Computed values

Al4Te4BrClI2 (P1) by r2SCAN+D3(BJ) -> volume of the conventional unit cell 423.5 Å³, number of atoms in the cell 12
YScO3 (Imma) by DFT-LDA -> volume of the unit cell (20 atoms) 238.8 Å³
In2Al5As4Sb3 (R3m) by DFT (PBEsol) -> volume of the unit cell (hexagonal axes) 1134 Å³, number of formula units Z 3
LiNbS3 (R-3) by SCAN+rVV10 -> cell volume V (hexagonal axes) 580.6 Å³, number of atoms in the cell 30
Ti2SnO6 (P2_1/c) by r2SCAN meta-GGA -> volume of the conventional unit cell 199.4 Å³, number of atoms in the cell 18
In3NbTe4 (I-43m) by HSE06 hybrid DFT -> volume of the unit cell 565.1 Å³, number of atoms in the cell 16
Be2Mg2SeTe3 (R3m) by HSE06 hybrid DFT -> volume of the conventional unit cell (hexagonal axes) 624.7 Å³, number of atoms in the cell 24
BaNiSn2 (R-3m) by GAM -> cell volume (hexagonal axes) 346.2 Å³, number of atoms in the cell 12